Computed values

We ran DFT-r2SCAN on TlErF4 (#63) and found that its mean net atomic charge of Tl from Bader analysis is 0.90 e, its mean net atomic charge of Er from Bader analysis is 2.37 e and its mean net atomic charge of F from Bader analysis is -0.82 e.

We ran DFT-r2SCAN on Sr2CoGa3 (P63/mmc) and found that its mean net atomic charge of Sr from Bader analysis is 1.26 e, its mean net atomic charge of Co from Bader analysis is -0.46 e and its mean net atomic charge of Ga from Bader analysis is -0.68 e.

We ran DFT-r2SCAN on CrB-type HfAl and found that its mean net atomic charge of Hf from Bader analysis is 0.90 e and its mean net atomic charge of Al from Bader analysis is -0.90 e.

When YAu2Zn3 (#12) is calculated with DFT-r2SCAN, the mean net atomic charge of Y from Bader analysis is 1.82 e, the mean net atomic charge of Au from Bader analysis is -1.24 e and the mean net atomic charge of Zn from Bader analysis is 0.22 e.

When La2SnO5 (#62) is calculated with DFT-r2SCAN, the mean net atomic charge of La from Bader analysis is 2.15 e, the mean net atomic charge of Sn from Bader analysis is 2.53 e and the mean net atomic charge of O from Bader analysis is -1.37 e.

When La5Al5Sn (#187) is calculated with DFT-r2SCAN, the mean net atomic charge of La from Bader analysis is 1.07 e, the mean net atomic charge of Al from Bader analysis is -0.71 e and the mean net atomic charge of Sn from Bader analysis is -1.81 e.

We ran DFT-r2SCAN on Na3AmF8 (I4/mmm) and found that its mean net atomic charge of Na from Bader analysis is 0.91 e, its mean net atomic charge of Am from Bader analysis is 2.86 e and its mean net atomic charge of F from Bader analysis is -0.70 e.

We ran DFT-r2SCAN on V2CuAl (P4/mmm) and found that its mean net atomic charge of V from Bader analysis is 0.46 e, its mean net atomic charge of Cu from Bader analysis is -1.43 e and its mean net atomic charge of Al from Bader analysis is 0.51 e.

When Ag2Zn4Ga (C2/m) is calculated with DFT-r2SCAN, the mean net atomic charge of Ag from Bader analysis is -0.27 e, the mean net atomic charge of Zn from Bader analysis is 0.12 e and the mean net atomic charge of Ga from Bader analysis is 0.07 e.

We ran DFT-r2SCAN on GdPS (#62) and found that its mean net atomic charge of Gd from Bader analysis is 1.85 e, its mean net atomic charge of P from Bader analysis is -0.56 e and its mean net atomic charge of S from Bader analysis is -1.29 e.

When LaSnBi3 (#57) is calculated with r2SCAN+rVV10, the mean net atomic charge of La from Bader analysis is 1.43 e, the mean net atomic charge of Sn from Bader analysis is 0.10 e and the mean net atomic charge of Bi from Bader analysis is -0.51 e.

When IrPd2Sn4 (#166) is calculated with DFT-r2SCAN, the mean net atomic charge of Ir from Bader analysis is -1.04 e, the mean net atomic charge of Pd from Bader analysis is -0.68 e and the mean net atomic charge of Sn from Bader analysis is 0.60 e.

We ran DFT-r2SCAN on CoRhGe (#129) and found that its mean net atomic charge of Co from Bader analysis is 0.15 e, its mean net atomic charge of Rh from Bader analysis is -0.33 e and its mean net atomic charge of Ge from Bader analysis is 0.18 e.

We ran DFT-r2SCAN on Ba5Rh3N3 (#189) and found that its mean net atomic charge of Ba from Bader analysis is 1.12 e, its mean net atomic charge of Rh from Bader analysis is -0.56 e and its mean net atomic charge of N from Bader analysis is -1.31 e.

When Ti3FeRh2 (#65) is calculated with DFT-r2SCAN, the mean net atomic charge of Ti from Bader analysis is 1.37 e, the mean net atomic charge of Fe from Bader analysis is -1.01 e and the mean net atomic charge of Rh from Bader analysis is -1.55 e.

We ran DFT-r2SCAN on Nb12PtZn3 (#47) and found that its mean net atomic charge of Nb from Bader analysis is 0.37 e, its mean net atomic charge of Pt from Bader analysis is -2.06 e and its mean net atomic charge of Zn from Bader analysis is -0.77 e.

We ran r2SCAN+rVV10 on LaAuTe2 (#113) and found that its mean net atomic charge of La from Bader analysis is 1.70 e, its mean net atomic charge of Au from Bader analysis is -0.32 e and its mean net atomic charge of Te from Bader analysis is -0.69 e.

When Y4NiAg (#216) is calculated with DFT-r2SCAN, the mean net atomic charge of Y from Bader analysis is 1.13 e, the mean net atomic charge of Ni from Bader analysis is -2.48 e and the mean net atomic charge of Ag from Bader analysis is -1.64 e.

When chalcopyrite-ordered In0.5Ga0.5As is calculated with r2SCAN+rVV10, the mean net atomic charge of In from Bader analysis is 0.83 e, the mean net atomic charge of Ga from Bader analysis is 0.77 e and the mean net atomic charge of As from Bader analysis is -0.80 e.

When Cu2Cr3NbS8 (#5) is calculated with DFT-r2SCAN, the mean net atomic charge of Cu from Bader analysis is 0.62 e, the mean net atomic charge of Cr from Bader analysis is 1.40 e, the mean net atomic charge of Nb from Bader analysis is 2.04 e and the mean net atomic charge of S from Bader analysis is -0.93 e.

When LaYSb (#139) is calculated with r2SCAN+rVV10, the mean net atomic charge of La from Bader analysis is 1.21 e, the mean net atomic charge of Y from Bader analysis is 0.83 e and the mean net atomic charge of Sb from Bader analysis is -2.04 e.

We ran DFT-r2SCAN on La3Pd4Al2 (C2/m) and found that its mean net atomic charge of La from Bader analysis is 1.41 e, its mean net atomic charge of Pd from Bader analysis is -1.54 e and its mean net atomic charge of Al from Bader analysis is 0.96 e.

We ran DFT-r2SCAN on Hf2CrNi9 (#123) and found that its mean net atomic charge of Hf from Bader analysis is 1.59 e, its mean net atomic charge of Cr from Bader analysis is 0.85 e and its mean net atomic charge of Ni from Bader analysis is -0.45 e.

When ZrMo (#74) is calculated with DFT-r2SCAN, the mean net atomic charge of Zr from Bader analysis is 1.03 e and the mean net atomic charge of Mo from Bader analysis is -1.03 e.

We ran r2SCAN+rVV10 on C14H8MnN8 (#15) and found that its mean net atomic charge of Mn from Bader analysis is 1.58 e, its mean net atomic charge of C from Bader analysis is 0.66 e, its mean net atomic charge of N from Bader analysis is -1.43 e and its mean net atomic charge of H from Bader analysis is 0.08 e.

When TaNiTe2 (#14) is calculated with r2SCAN+rVV10, the mean net atomic charge of Ni from Bader analysis is -0.31 e, the mean net atomic charge of Ta from Bader analysis is 1.20 e and the mean net atomic charge of Te from Bader analysis is -0.45 e.

When SrCaGa (#107) is calculated with DFT-r2SCAN, the mean net atomic charge of Sr from Bader analysis is 1.11 e, the mean net atomic charge of Ca from Bader analysis is 1.09 e and the mean net atomic charge of Ga from Bader analysis is -2.19 e.

When CaPd2F6 (#15) is calculated with DFT-r2SCAN, the mean net atomic charge of Ca from Bader analysis is 1.72 e, the mean net atomic charge of Pd from Bader analysis is 1.15 e and the mean net atomic charge of F from Bader analysis is -0.67 e.

We ran DFT-r2SCAN on V-phase Sc2AlSi2 and found that its mean net atomic charge of Sc from Bader analysis is 1.46 e, its mean net atomic charge of Al from Bader analysis is 1.00 e and its mean net atomic charge of Si from Bader analysis is -1.96 e.

We ran DFT-r2SCAN on Sr2LaIrO6 (#14) and found that its mean net atomic charge of Sr from Bader analysis is 1.62 e, its mean net atomic charge of La from Bader analysis is 2.06 e, its mean net atomic charge of Ir from Bader analysis is 2.06 e and its mean net atomic charge of O from Bader analysis is -1.23 e.

When CaCu4S3 (Cmcm) is calculated with DFT-r2SCAN, the mean net atomic charge of Ca from Bader analysis is 1.54 e, the mean net atomic charge of Cu from Bader analysis is 0.40 e and the mean net atomic charge of S from Bader analysis is -1.05 e.

When Ag3SnTe4 (Pmn21) is calculated with r2SCAN+rVV10, the mean net atomic charge of Ag from Bader analysis is 0.13 e, the mean net atomic charge of Sn from Bader analysis is 0.78 e and the mean net atomic charge of Te from Bader analysis is -0.29 e.